DFT results

[r2SCAN] ZnAuMg (space group P-62m): 5d-projected local density of states at the Fermi level per eV per gold atom = 0.032, 3d-projected local density of states at the Fermi level per eV per zinc atom = 0.005
[r2SCAN] Pd7Cu4In (space group P-1): 4d-projected local density of states at the Fermi level per eV per palladium atom = 0.37, 3d-projected local density of states at the Fermi level per eV per copper atom = 0.12, 5s-projected local density of states at the Fermi level per eV per indium atom = 0.083, 5p-projected local density of states at the Fermi level per eV per indium atom = 0.34
[r2SCAN] GaZnZr6 (space group P4/mmm): 4d-projected local density of states at the Fermi level per eV per zirconium atom = 1.03, 3d-projected local density of states at the Fermi level per eV per zinc atom = 0.018, 4s-projected local density of states at the Fermi level per eV per gallium atom = 0.013, 4p-projected local density of states at the Fermi level per eV per gallium atom = 0.15
[r2SCAN] Zn2NiMg (space group I4/mmm): 3d-projected local density of states at the Fermi level per eV per nickel atom = 0.34, 3d-projected local density of states at the Fermi level per eV per zinc atom = 0.005
[r2SCAN] Ga3Pd4Sr2Si (space group P-4m2): 4d-projected local density of states at the Fermi level per eV per strontium atom = 0.42, 4d-projected local density of states at the Fermi level per eV per palladium atom = 0.24, 4s-projected local density of states at the Fermi level per eV per gallium atom = 0.075, 4p-projected local density of states at the Fermi level per eV per gallium atom = 0.51, 3p-projected local density of states at the Fermi level per eV per silicon atom = 0.60
[r2SCAN] Na2Au3TlAs2 (space group R-3m): 5d-projected local density of states at the Fermi level per eV per gold atom = 0.028, 6s-projected local density of states at the Fermi level per eV per thallium atom = 0.00, 6p-projected local density of states at the Fermi level per eV per thallium atom = 0.027, 4s-projected local density of states at the Fermi level per eV per arsenic atom = 0.00, 4p-projected local density of states at the Fermi level per eV per arsenic atom = 0.047
[r²SCAN+rVV10] Bi2SnIn3Ca3 (space group P-62m): 6p-projected local density of states at the Fermi level per eV per bismuth atom = 0.25
[r2SCAN] In2Ag4MgSr (space group R-3m): 4d-projected local density of states at the Fermi level per eV per strontium atom = 0.60, 4d-projected local density of states at the Fermi level per eV per silver atom = 0.044, 5s-projected local density of states at the Fermi level per eV per indium atom = 0.061, 5p-projected local density of states at the Fermi level per eV per indium atom = 0.62
[r2SCAN] MnNb2Ta (space group P4/mmm): 5d-projected local density of states at the Fermi level per eV per tantalum atom = 0.80, 4d-projected local density of states at the Fermi level per eV per niobium atom = 0.89, 3d-projected local density of states at the Fermi level per eV per manganese atom = 0.97
[r2SCAN] CuHf2Si2 (space group C2/m): 5d-projected local density of states at the Fermi level per eV per hafnium atom = 0.63, 3d-projected local density of states at the Fermi level per eV per copper atom = 0.10, 3p-projected local density of states at the Fermi level per eV per silicon atom = 0.13
[r2SCAN] Au3SrGe (space group P4/nmm): 4d-projected local density of states at the Fermi level per eV per strontium atom = 0.57, 5d-projected local density of states at the Fermi level per eV per gold atom = 0.072, 4s-projected local density of states at the Fermi level per eV per germanium atom = 0.091, 4p-projected local density of states at the Fermi level per eV per germanium atom = 0.33
[r2SCAN] PdFeZr4 (space group P4/mcc): 4d-projected local density of states at the Fermi level per eV per zirconium atom = 1.17, 3d-projected local density of states at the Fermi level per eV per iron atom = 0.81, 4d-projected local density of states at the Fermi level per eV per palladium atom = 0.18
[r2SCAN] Ir3FeZr8 (space group C222): 4d-projected local density of states at the Fermi level per eV per zirconium atom = 0.82, 3d-projected local density of states at the Fermi level per eV per iron atom = 0.74, 5d-projected local density of states at the Fermi level per eV per iridium atom = 0.31
[r2SCAN] Pt2PdMgB (space group P4/mmm): 4d-projected local density of states at the Fermi level per eV per palladium atom = 0.33, 5d-projected local density of states at the Fermi level per eV per platinum atom = 0.46, 2p-projected local density of states at the Fermi level per eV per boron atom = 0.43
[r²SCAN+rVV10] Mo6PdTe6 (space group C2): 4d-projected local density of states at the Fermi level per eV per palladium atom = 0.84, 4d-projected local density of states at the Fermi level per eV per molybdenum atom = 0.44, 5s-projected local density of states at the Fermi level per eV per tellurium atom = 0.009, 5p-projected local density of states at the Fermi level per eV per tellurium atom = 0.43
[r2SCAN] Sn4Cu (space group I4/mmm): 3d-projected local density of states at the Fermi level per eV per copper atom = 0.15, 5s-projected local density of states at the Fermi level per eV per tin atom = 0.10, 5p-projected local density of states at the Fermi level per eV per tin atom = 0.44
[r2SCAN] AlZrAu2 (space group Fm-3m): 5d-projected local density of states at the Fermi level per eV per gold atom = 0.064, 4d-projected local density of states at the Fermi level per eV per zirconium atom = 0.61, 3p-projected local density of states at the Fermi level per eV per aluminum atom = 0.23
[r2SCAN] Pb3NiDy5 (space group P6_3/mcm): 5d-projected local density of states at the Fermi level per eV per dysprosium atom = 1.02, 3d-projected local density of states at the Fermi level per eV per nickel atom = 0.42, 6s-projected local density of states at the Fermi level per eV per lead atom = 0.017, 6p-projected local density of states at the Fermi level per eV per lead atom = 0.22
[r2SCAN] Tl3Fr2Sb (space group C2/c): 6s-projected local density of states at the Fermi level per eV per thallium atom = 0.027, 6p-projected local density of states at the Fermi level per eV per thallium atom = 0.42, 5s-projected local density of states at the Fermi level per eV per antimony atom = 0.012, 5p-projected local density of states at the Fermi level per eV per antimony atom = 0.63
[r2SCAN] AlB2-type Ga2Ba: 5d-projected local density of states at the Fermi level per eV per barium atom = 0.57, 4s-projected local density of states at the Fermi level per eV per gallium atom = 0.006, 4p-projected local density of states at the Fermi level per eV per gallium atom = 0.58
[r2SCAN] Ni2CoFe (space group Cmmm): 3d-projected local density of states at the Fermi level per eV per iron atom = 0.40, 3d-projected local density of states at the Fermi level per eV per cobalt atom = 0.93, 3d-projected local density of states at the Fermi level per eV per nickel atom = 0.44
[r2SCAN] W3V2Nb2 (space group C2/m): 4d-projected local density of states at the Fermi level per eV per niobium atom = 0.62, 3d-projected local density of states at the Fermi level per eV per vanadium atom = 1.31, 5d-projected local density of states at the Fermi level per eV per tungsten atom = 0.54
[r2SCAN] PtPdMo (space group Pmmn): 4d-projected local density of states at the Fermi level per eV per molybdenum atom = 1.08, 4d-projected local density of states at the Fermi level per eV per palladium atom = 0.35, 5d-projected local density of states at the Fermi level per eV per platinum atom = 0.35
[r2SCAN] Ni7Y2P4 (space group Pmn2_1): 4d-projected local density of states at the Fermi level per eV per yttrium atom = 0.49, 3d-projected local density of states at the Fermi level per eV per nickel atom = 0.61, 3p-projected local density of states at the Fermi level per eV per phosphorus atom = 0.31
[r2SCAN] In4La5 (space group C2/m): 5d-projected local density of states at the Fermi level per eV per lanthanum atom = 0.73, 4f-projected local density of states at the Fermi level per eV per lanthanum atom = 0.063, 5s-projected local density of states at the Fermi level per eV per indium atom = 0.016, 5p-projected local density of states at the Fermi level per eV per indium atom = 0.39
[r2SCAN] NbRuGe (space group P-62m): 4d-projected local density of states at the Fermi level per eV per niobium atom = 1.14, 4d-projected local density of states at the Fermi level per eV per ruthenium atom = 0.88, 4s-projected local density of states at the Fermi level per eV per germanium atom = 0.015, 4p-projected local density of states at the Fermi level per eV per germanium atom = 0.14
[r²SCAN+rVV10] FeSb (space group Pmma): 3d-projected local density of states at the Fermi level per eV per iron atom = 0.46, 5s-projected local density of states at the Fermi level per eV per antimony atom = 0.035, 5p-projected local density of states at the Fermi level per eV per antimony atom = 0.38
[r²SCAN+rVV10] AmZnFrTe3 (space group Cmcm): 3d-projected local density of states at the Fermi level per eV per zinc atom = 0.006, 6d-projected local density of states at the Fermi level per eV per americium atom = 0.070, 5f-projected local density of states at the Fermi level per eV per americium atom = 1.50, 5s-projected local density of states at the Fermi level per eV per tellurium atom = 0.003, 5p-projected local density of states at the Fermi level per eV per tellurium atom = 0.27
[r2SCAN] Ca6IrAg5 (space group Cmmm): 3d-projected local density of states at the Fermi level per eV per calcium atom = 0.65, 5d-projected local density of states at the Fermi level per eV per iridium atom = 0.25, 4d-projected local density of states at the Fermi level per eV per silver atom = 0.025
[r2SCAN] SnInBa4 (space group C2/c): 5d-projected local density of states at the Fermi level per eV per barium atom = 0.33, 5s-projected local density of states at the Fermi level per eV per indium atom = 0.025, 5p-projected local density of states at the Fermi level per eV per indium atom = 0.60, 5s-projected local density of states at the Fermi level per eV per tin atom = 0.016, 5p-projected local density of states at the Fermi level per eV per tin atom = 0.24
[r2SCAN] MoFe4Pt5 (space group P4/mmm): 4d-projected local density of states at the Fermi level per eV per molybdenum atom = 0.84, 3d-projected local density of states at the Fermi level per eV per iron atom = 0.72, 5d-projected local density of states at the Fermi level per eV per platinum atom = 0.24
[r2SCAN] Ta2RhPd6 (space group C2/m): 5d-projected local density of states at the Fermi level per eV per tantalum atom = 0.69, 4d-projected local density of states at the Fermi level per eV per rhodium atom = 0.47, 4d-projected local density of states at the Fermi level per eV per palladium atom = 0.28